First-principles data

SrCu (space group R-3m) by DFT-HSE06 -> unit cell volume (hexagonal axes) 387.6 Å³, number of formula units Z 6, volume per atom 32.30 Å³
Al2HfS4 (space group P3m1) by r2SCAN+rVV10 -> unit cell volume (7 atoms) 156.1 Å³
LaMgZnNbN4 (space group Cc) by DFT-r2SCAN -> unit cell volume (32 atoms) 463.0 Å³
TaMoN (space group P4/nmm) by PET-OMat-S (machine-learned potential) -> unit cell volume 75.17 Å³, number of formula units Z 2
ScCuGe (space group P63mc) by DFT-r2SCAN -> unit cell volume (Z = 2) 97.74 Å³
CoCuPd8 (space group Cmmm) by DFT-r2SCAN -> unit cell volume 286.3 Å³, number of formula units Z 2
Ga2Al2B3Sb7 (space group I-4m2) by r2SCAN+D3(BJ)-ATM -> unit cell volume (Z = 2) 668.4 Å³
Be3CdS4 (space group P-43m) by PET-OMat-S (machine-learned potential) -> unit cell volume (8 atoms) 136.9 Å³